{"formula": "indium aluminum arsenide (In3AlAs4)", "sg": "P-43m, #215", "xc": "r2SCAN+rVV10", "mean linear thermal expansion (1000 K) [ppm/K]": 5.6, "mean linear thermal expansion (1300 K) [ppm/K]": 5.6}
{"formula": "hcp Hf", "experimental value": "linear thermal expansion coefficient 6.1 10⁻⁶/K (293 to 673 K, mean over range)", "xc": "r2SCAN", "mean linear thermal expansion (100 K) [ppm/K]": 5.2, "mean linear thermal expansion (200 K) [ppm/K]": 6.1, "mean linear thermal expansion (300 K) [ppm/K]": 6.4, "mean linear thermal expansion (400 K) [ppm/K]": 6.5, "mean linear thermal expansion (500 K) [ppm/K]": 6.5, "mean linear thermal expansion (700 K) [ppm/K]": 6.6}
{"formula": "D0a MoNi3", "xc": "r2SCAN", "mean linear thermal expansion (100 K) [ppm/K]": 4.8, "mean linear thermal expansion (200 K) [ppm/K]": 7.9, "mean linear thermal expansion (300 K) [ppm/K]": 8.8, "mean linear thermal expansion (400 K) [ppm/K]": 9.1, "mean linear thermal expansion (500 K) [ppm/K]": 9.3, "mean linear thermal expansion (700 K) [ppm/K]": 9.5}
{"formula": "α-Ga4GeO8", "sg": "C2/m", "xc": "r2SCAN", "mean linear thermal expansion (1000 K) [ppm/K]": 6.6, "mean linear thermal expansion (1300 K) [ppm/K]": 6.8}
{"formula": "211 MAX phase V2AlC", "xc": "r2SCAN", "mean linear thermal expansion (1000 K) [ppm/K]": 9.1, "mean linear thermal expansion (1300 K) [ppm/K]": 9.3}
{"formula": "Ca3BN3", "sg": "P4/mmm, #123", "xc": "r2SCAN", "mean linear thermal expansion (1000 K) [ppm/K]": 13.8}
{"formula": "W2N", "sg": "P63/mmc", "xc": "r2SCAN", "mean linear thermal expansion (100 K) [ppm/K]": 2.4, "mean linear thermal expansion (200 K) [ppm/K]": 4.0, "mean linear thermal expansion (300 K) [ppm/K]": 4.7, "mean linear thermal expansion (400 K) [ppm/K]": 5.1, "mean linear thermal expansion (500 K) [ppm/K]": 5.3, "mean linear thermal expansion (700 K) [ppm/K]": 5.5}
{"formula": "Ta-Ru compound TaRu3", "sg": "P-6m2, #187", "xc": "r2SCAN", "mean linear thermal expansion (1000 K) [ppm/K]": 6.8, "mean linear thermal expansion (1300 K) [ppm/K]": 6.9}
{"formula": "CaFe2O4-type BaGd2O4", "xc": "r2SCAN", "mean linear thermal expansion (100 K) [ppm/K]": 5.8, "mean linear thermal expansion (200 K) [ppm/K]": 8.9, "mean linear thermal expansion (300 K) [ppm/K]": 10.1, "mean linear thermal expansion (400 K) [ppm/K]": 10.7, "mean linear thermal expansion (500 K) [ppm/K]": 10.9, "mean linear thermal expansion (700 K) [ppm/K]": 11.2}
{"formula": "YAl7N8", "sg": "Cm", "xc": "r2SCAN", "mean linear thermal expansion (1300 K) [ppm/K]": 6.1}
{"formula": "alpha-CuInSe2", "experimental value": "linear thermal expansion coefficient 6.6 10⁻⁶/K (chalcopyrite, 300 K)", "xc": "r2SCAN", "mean linear thermal expansion (100 K) [ppm/K]": 5.1, "mean linear thermal expansion (200 K) [ppm/K]": 8.1, "mean linear thermal expansion (300 K) [ppm/K]": 8.8, "mean linear thermal expansion (400 K) [ppm/K]": 9.1, "mean linear thermal expansion (500 K) [ppm/K]": 9.3, "mean linear thermal expansion (700 K) [ppm/K]": 9.4}
{"formula": "yttrium platinum arsenide (YPtAs)", "sg": "P6_3/mmc, #194", "xc": "r2SCAN", "mean linear thermal expansion (100 K) [ppm/K]": 8.2, "mean linear thermal expansion (200 K) [ppm/K]": 10.2, "mean linear thermal expansion (300 K) [ppm/K]": 10.8, "mean linear thermal expansion (400 K) [ppm/K]": 11.0, "mean linear thermal expansion (500 K) [ppm/K]": 11.1, "mean linear thermal expansion (700 K) [ppm/K]": 11.3}
{"formula": "BaGa2B2O7", "sg": "Cmcm, #63", "xc": "r2SCAN", "mean linear thermal expansion (1300 K) [ppm/K]": 8.7}